DFT results

When Na₃VO₄ in I4̄2m is calculated with DFT-r2SCAN, the unit cell volume is 218.9 Å³ and the number of atoms in the cell is 16.

We ran DFT-r2SCAN on Tl₂NbBr₄I₂ in I4/mmm and found that its volume of the unit cell is 618.6 Å³ and its number of atoms in the cell is 18.

We ran PBE+D3 on orthorhombic Sb₂Se₃ in Pnma and found that its unit cell volume is 528.6 Å³ and its number of formula units Z is 4.

We ran r2SCAN+rVV10 on Pb2(CN2)Br2 in C2/m and found that its conventional cell volume (Z = 2) is 318.6 Å³.

When α-cristobalite GeO2 in P41212 is calculated with SevenNet-l3i5 (machine-learned potential), the unit cell volume (12 atoms) is 189.7 Å³.

When Ba3ScU2O9 in Cm is calculated with r2SCAN+U, the unit cell volume is 485.7 Å³, the number of formula units Z is 2 and the volume per atom is 16.19 Å³.

We ran DFT-PBEsol on MgZnSe2 in Pmn21 and found that its unit cell volume (8 atoms) is 194.0 Å³.

We ran PBE+U on LiMnSbO₄ in P4₃22 and found that its volume of the conventional unit cell (Z = 4) is 340.8 Å³ and its volume per atom is 12.17 Å³.

We ran r2SCAN+rVV10 on Rb₄ICl₃ in I4/mmm and found that its volume of the unit cell is 623.7 Å³ and its number of atoms in the cell is 16.

We ran DFT-r2SCAN on K₃Pd₂H₄ in Cmcm and found that its unit-cell volume is 646.9 Å³ and its number of formula units Z is 4.

When Ba₂BiVO₆ in Cmc2₁ is calculated with DFT-r2SCAN, the conventional cell volume (Z = 4) is 754.0 Å³.

We ran DFT-PBEsol on V₆Al₂C in Immm and found that its unit cell volume (18 atoms) is 230.0 Å³.